According to r²SCAN+rVV10, Pd5RhTe12 (C2/m) has an electrons per atom (filled shells, Pd 4d) of 9.1, a band centre from the Fermi level (filled shells, Pd 4d) of -3.96 eV, an electrons per atom (filled shells, Rh 4d) of 8.3, a band centre from the Fermi level (filled shells, Rh 4d) of -2.77 eV, an electrons per atom (filled shells, Te 5s) of 1.9 and a band centre from the Fermi level (filled shells, Te 5s) of -11.62 eV.
At the r²SCAN level, SrY2O4 (Pnma) shows an electrons per atom (filled shells, Y 4d) of 1.2, a band centre from the valence band top (filled shells, Y 4d) of -1.95 eV, an electrons per atom (filled shells, O 2p) of 5.0 and a band centre from the valence band top (filled shells, O 2p) of -1.36 eV.
At the r²SCAN level, Sc4NiRu2 (R-3m) shows an electrons per atom (filled shells, Sc 3d) of 1.8, a band centre from the Fermi level (filled shells, Sc 3d) of -1.80 eV, an electrons per atom (filled shells, Ni 3d) of 8.9, a band centre from the Fermi level (filled shells, Ni 3d) of -1.73 eV, an electrons per atom (filled shells, Ru 4d) of 7.7 and a band centre from the Fermi level (filled shells, Ru 4d) of -1.89 eV.
At the r²SCAN+rVV10 level, Cs2Ag2ZrTe4 (C222) shows an electrons per atom (filled shells, Te 5s) of 1.8, a band centre from the valence band top (filled shells, Te 5s) of -10.63 eV, an electrons per atom (filled shells, Te 5p) of 4.8 and a band centre from the valence band top (filled shells, Te 5p) of -1.93 eV.
At the r²SCAN level, Fr2(O2)F6 (P1) shows an electrons per atom (filled shells, O 2p) of 3.4, a band centre from the valence band top (filled shells, O 2p) of -6.82 eV, an electrons per atom (filled shells, F 2p) of 5.4 and a band centre from the valence band top (filled shells, F 2p) of -1.60 eV.
At the r²SCAN level, La6NiZn5 (Immm) shows an electrons per atom (filled shells, Zn 3d) of 9.9 and a band centre from the Fermi level (filled shells, Zn 3d) of -7.21 eV.
At the r²SCAN level, AuHf4N2S (P-6m2) shows an electrons per atom (filled shells, Au 5d) of 9.5, a band centre from the Fermi level (filled shells, Au 5d) of -4.89 eV, an electrons per atom (filled shells, Hf 5d) of 2.7, a band centre from the Fermi level (filled shells, Hf 5d) of -3.60 eV, an electrons per atom (filled shells, N 2p) of 4.1 and a band centre from the Fermi level (filled shells, N 2p) of -5.95 eV.
According to r²SCAN+rVV10, C20H40Cl2CoN8O6 (P-1) has an electrons per atom (filled shells, C 2p) of 2.8, a band centre from the valence band top (filled shells, C 2p) of -6.21 eV, an electrons per atom (filled shells, O 2p) of 5.0, a band centre from the valence band top (filled shells, O 2p) of -5.55 eV, an electrons per atom (filled shells, Cl 3p) of 5.7 and a band centre from the valence band top (filled shells, Cl 3p) of -2.64 eV.
According to r²SCAN, SrLa2Sn2 (P4/mbm) has an electrons per atom (filled shells, La 5d) of 2.2, a band centre from the Fermi level (filled shells, La 5d) of -1.37 eV, an electrons per atom (filled shells, La 4f) of 0.1, a band centre from the Fermi level (filled shells, La 4f) of -1.10 eV, an electrons per atom (filled shells, Sn 5s) of 1.4 and a band centre from the Fermi level (filled shells, Sn 5s) of -7.14 eV.
At the r²SCAN level, LaBeTiN3 (P21/m) shows an electrons per atom (filled shells, La 5d) of 1.3, a band centre from the valence band top (filled shells, La 5d) of -2.98 eV, an electrons per atom (filled shells, La 4f) of 0.3, a band centre from the valence band top (filled shells, La 4f) of -1.90 eV, an electrons per atom (filled shells, Ti 3d) of 2.1 and a band centre from the valence band top (filled shells, Ti 3d) of -2.96 eV.
According to r²SCAN+rVV10, K3TeCl (P21/m) has an electrons per atom (filled shells, K 3p) of 6.0, a band centre from the valence band top (filled shells, K 3p) of -14.03 eV, an electrons per atom (filled shells, Te 5s) of 1.8, a band centre from the valence band top (filled shells, Te 5s) of -9.11 eV, an electrons per atom (filled shells, Te 5p) of 5.4 and a band centre from the valence band top (filled shells, Te 5p) of -0.70 eV.
At the r²SCAN level, Y2Fe3Ir2B4 (Fmmm) shows an electrons per atom (filled shells, B 2p) of 2.6 and a band centre from the Fermi level (filled shells, B 2p) of -3.74 eV.